Simulation summary

NaCl-type lithium bromide by BEEF-vdW → cell volume V 167.7 Å³, number of atoms in the cell 8
Ba2ZnSi2O7 (C2/c, monoclinic) by r2SCAN+U → cell volume (Z = 4) 714.7 Å³
GdAuZn2Ga (I-4m2, tetragonal) by SevenNet-l3i5 (machine-learned potential) → volume of the conventional unit cell (Z = 2) 194.4 Å³
SrAgCuSi (R3m) by PET-MAD-S 1.6 (machine-learned potential) → volume of the unit cell (hexagonal axes) 257.2 Å³, number of atoms in the cell 12
V2CrIr2CuGa2 (P-4m2, tetragonal) by MACE-MPA-0 (machine-learned potential) → unit-cell volume 108.1 Å³, number of formula units Z 1
ScAgCuMg (F-43m, cubic) by r2SCAN+rVV10 → unit cell volume (16 atoms) 276.7 Å³
AgAu5Ge (P4/mmm) by DFT-r2SCAN → unit-cell volume (Z = 1) 127.6 Å³, volume per atom 18.23 Å³
BaPd2In5 (Immm, orthorhombic) by PET-OMat-S (machine-learned potential) → unit cell volume 403.8 Å³, number of formula units Z 2